1. rhombohedral Ca3Rh6SrZn2 (space group R3m): PET-OMat-S (machine-learned potential) conventional cell volume (hexagonal axes, 36 atoms) 668.3 Å³